## LiMgAs in F-43m
PBEsol results
cell volume V (12 atoms): 233.0 Å³
volume per atom: 19.41 Å³

## intermetallic Mn3Fe4Ni in C2/m
SevenNet-0 (machine-learned potential) results
remark: doubtful: it relaxed to a cell whose proportions differ from the given one's by over 8%
volume of the conventional unit cell: 181.3 Å³
number of formula units Z: 2

## CaCu2O2 in I41/amd
r²SCAN results
volume of the conventional unit cell (Z = 4): 261.2 Å³
volume per atom: 13.06 Å³

## intermetallic BaSr2Cu6Al3 in C2/m
r²SCAN results
unit-cell volume (24 atoms): 521.6 Å³
volume per atom: 21.73 Å³

## lithium tin telluride LiSn2Te3 in P4/mmm
r²SCAN+rVV10 results
volume of the conventional unit cell: 348.4 Å³
number of atoms in the cell: 12

## C4F4S3 in P-1
rVV10 results
unit cell volume: 344.3 Å³
number of formula units Z: 2
volume per atom: 15.65 Å³

## AgGe2P3 in Cc
SevenNet-0 (machine-learned potential) results
unit cell volume (Z = 4): 525.5 Å³

## Sc2SeTe2 in R3m
PET-OMAD-S+D3(BJ) (machine-learned potential) results
unit cell volume (hexagonal axes): 378.1 Å³
number of atoms in the cell: 15
volume per atom: 25.21 Å³